First-principles data

LiPd2Cu9 [P-3m1]
functional: r2SCAN+rVV10
unit-cell volume: 144.2 Å³
number of formula units Z: 1
volume per atom: 12.02 Å³

Sc2ZnO4 spinel
functional: MACE-MPA-0+D3(BJ) (machine-learned potential)
unit-cell volume: 672.6 Å³
number of atoms in the cell: 56

hexagonal MoNbS4 [P-6m2]
functional: optB86b-vdW
unit-cell volume (Z = 1): 109.9 Å³

tetragonal PtRh2Pd [I-4m2]
functional: SevenNet-l3i5 (machine-learned potential)
unit-cell volume: 119.5 Å³
number of formula units Z: 2

hexagonal Ru3Sc5 [P6_3/mcm]
functional: PET-OMat-S (machine-learned potential)
unit-cell volume: 304.8 Å³
number of formula units Z: 2

trigonal Sr4H4I3Br [P3m1]
functional: r2SCAN+rVV10
unit-cell volume (Z = 1): 351.6 Å³

orthorhombic NiRhMo2 [Pmmn]
functional: DFT (PBEsol)
unit-cell volume: 108.0 Å³
number of atoms in the cell: 8

monoclinic Ge2TeSe [P2/m]
functional: rVV10
unit-cell volume: 222.6 Å³
number of formula units Z: 2

RhCdIn [Imma]
functional: DFT (PBEsol)
unit-cell volume (Z = 4): 246.1 Å³

rhombohedral InCdSbSe [R3m]
functional: DFT (PBEsol)
unit-cell volume (hexagonal axes, 12 atoms): 378.8 Å³

monoclinic Al4Co6Rh3Ag3 [Cm]
functional: MACE-MPA-0 (machine-learned potential)
unit-cell volume (Z = 2): 433.9 Å³

rhombohedral Al5La9Se21 [R3]
functional: HSE06 hybrid DFT
unit-cell volume (hexagonal axes): 5567 Å³
number of formula units Z: 6

cubic SrTiO3 [Pm-3m]
functional: SCAN
unit-cell volume: 59.63 Å³
number of formula units Z: 1
volume per atom: 11.93 Å³

triclinic ZrScF7 [P1]
functional: r2SCAN meta-GGA
unit-cell volume (18 atoms): 237.8 Å³

Ta3Mo5 [P4/mmm]
functional: r2SCAN meta-GGA
unit-cell volume (8 atoms): 131.1 Å³

trigonal Mg3Ho5P5S2 [P3m1]
functional: r2SCAN meta-GGA
unit-cell volume: 323.7 Å³
number of formula units Z: 1
volume per atom: 21.58 Å³

CeNi2Pt3 [P6/mmm]
functional: DFT (PBE)
unit-cell volume (6 atoms): 100.8 Å³

tetragonal AuCu2AsSe4 [I-42m]
functional: DFT (PBEsol)
unit-cell volume (16 atoms): 354.9 Å³
volume per atom: 22.18 Å³

trigonal VCrBa2S6 [P-3m1]
functional: DFT (PBEsol)
unit-cell volume: 210.1 Å³
number of atoms in the cell: 10

Sc8Si7O24(AsO4) [Cm]
functional: r2SCAN0
unit-cell volume: 1016 Å³
number of atoms in the cell: 88

orthorhombic InGa3P3Sb [Amm2]
functional: HSE06 hybrid DFT
unit-cell volume: 378.7 Å³
number of formula units Z: 2
volume per atom: 23.67 Å³

orthorhombic Sn3SiO8 [Cmmm]
functional: PBE+D3(BJ)
unit-cell volume: 271.9 Å³
number of formula units Z: 2

CsCrICl2 [Fmmm]
functional: r2SCAN+rVV10
unit-cell volume (Z = 8): 1225 Å³

HfAlC2 [P4/mmm]
functional: PET-OMAD-S (machine-learned potential)
unit-cell volume: 45.01 Å³
number of formula units Z: 1
volume per atom: 11.25 Å³

orthorhombic Cu4P2O9 [Pnma]
functional: r2SCAN meta-GGA
unit-cell volume (60 atoms): 681.2 Å³

monoclinic SnHfZn2O6 [P2_1/c]
functional: r2SCAN meta-GGA
unit-cell volume: 222.8 Å³
number of atoms in the cell: 20
volume per atom: 11.14 Å³

monoclinic SnIn4Se2S6 [Cm]
functional: r2SCAN meta-GGA
unit-cell volume: 631.0 Å³
number of formula units Z: 2
volume per atom: 24.27 Å³

CoAsS [Pmn21]
functional: HSE06 hybrid DFT
unit-cell volume (6 atoms): 87.46 Å³
volume per atom: 14.58 Å³

monoclinic ordered Sc0.5Ga0.5N [C2]
functional: PET-OMat-S+D3(BJ) (machine-learned potential)
unit-cell volume: 251.0 Å³
number of atoms in the cell: 24

CaCd3 [P63/mmc]
functional: r2SCAN meta-GGA
unit-cell volume (Z = 2): 193.8 Å³

monoclinic Al4SnCdO8 [C2/m]
functional: DFT (PBEsol)
unit-cell volume: 310.8 Å³
number of formula units Z: 2

MgAg3 [Imm2]
functional: EAM (force field)
remark: doubtful: it relaxed to a cell whose proportions differ from the given one's by over 8%
unit-cell volume (8 atoms): 145.9 Å³
volume per atom: 18.24 Å³